Calculations on KCe2NbO6 in C2/m with r2SCAN+U yield an energy above the convex hull of 0.0 meV atom⁻¹ and a mass per unit volume of 5.47 g/cm^3.
Calculations on ZnY2ScN in P4/mmm with PET-OMAD-S (machine-learned potential) yield a lowest zone-center optical phonon frequency (negative if imaginary) of 102.9 1/cm.